Simulation summary

compound & symmetry & case & functional & remark & result \\
\hline
monoclinic PtCoTe₄ & C2/m & - & r2SCAN+rVV10 & - & plasma frequency 3.98 eV; rms Fermi velocity 7.28 ×10⁵ m/s; resistivity times mean free path 24.1 ×10⁻¹⁶ Ω m²; lowest plasma frequency 3.11 eV; highest plasma frequency 4.49 eV; resistivity times mean free path along best axis 19.0 ×10⁻¹⁶ Ω m² \\
argyrodite Ag₇PS₆ & - & - & DFT-r2SCAN & without LO-TO splitting & highest zone-center phonon 526 cm-1 \\
tetragonal CuYOSe & P4/nmm & vanadium substitutional on copper & DD-RSH-CAM & - & transition level above valence band (-1/-2) 2.96 eV; transition level below conduction band (-1/-2) 0.05 eV \\
tetragonal Rh₂ZrHf₃ & P4mm & - & DFT-r2SCAN & - & interband ε2 (3 eV) 16; interband ε2 (5 eV) 9.1 \\
monoclinic FeGe₂F₆ & C2/c & - & r2SCAN+U+rVV10 & - & electron density of states mass 1.1 m_e; effective density of conduction states at 300 K 2.9e+19 per cm³; distance to the next conduction band of its spin 0.81 eV; hole mass 41 m_e; hole density of states mass 18 m_e; effective density of valence states at 300 K 2e+21 per cm³ \\
cubic Os₃U & Pm3̄m & - & DFT-r2SCAN & - & field gradient Vzz (U) 0.00 ×10²¹ V/m² \\
trigonal VAt₂ & P3̄m1 & - & DFT-HSE06 & - & calculated band gap 3.4 eV \\
hexagonal Sn₃Sc₁₀As₃ & P6̄2m & - & DFT-r2SCAN & - & mean field temperature 76 K; Curie Weiss temperature 48 K; fastest magnon speed 40 km/s \\
monoclinic CuAgRbBr₆ & Cm & - & r2SCAN+rVV10 & - & distance to the next valence band of its spin 0.21 eV \\
RbTaMoO6 & Imma & - & DFT-r2SCAN & - & energy above hull 31 meV/atom; cohesive energy 6.05 eV/atom; density 5.49 g/cm³; formation energy with spin-orbit coupling -2.557 eV/atom \\
hexagonal AuAgRhY₃Mg₃ & P6̄ & - & PBEsol+DMFT & - & largest lasting moment of a d shell in the paramagnet 0.000 μB; largest instantaneous moment of a d shell 1.138 μB; mass enhancement of the quasiparticles 1.006 \\
orthorhombic MgB₂C₂ & Cmce & temp. 600 K & DFT-r2SCAN & - & median free path (heat carriers) 7.0 nm; median speed (heat carriers) 7.4 km/s; median lifetime (heat carriers) 1.1 ps \\
Pt₃Cr on an a-HfO₂ substrate & - & - & r2SCAN with HSE06 band edges & a learned potential made the glass; doubtful & hole barrier 3.08 eV \\
rhombohedral NpHICl & R3m & - & r2SCAN+rVV10 shifted to the HSE06 gap & - & onset of direct absorption at 1 per μm 3.46 eV; calculated onset above band gap 0.00 eV; onset of direct absorption at 10 per μm 3.47 eV; direct absorption at 589 nm 0.00 per μm; efficiency of an ideal solar cell 0.5 μm thick by direct absorption 1.4 % \\
hexagonal Ga₂Eu & P6/mmm & - & DFT-r2SCAN & - & electrons per atom (filled shells, Ga 4p) 2.2; band centre from the Fermi level (filled shells, Ga 4p) -2.26 eV \\
tetragonal AlIr₂Ti & I4/mmm & ruthenium substitutional on iridium, 1 out of 16 & DFT-HSE06 & - & density of states within about 0.4 eV of the Fermi level 0.173 states/eV per atom \\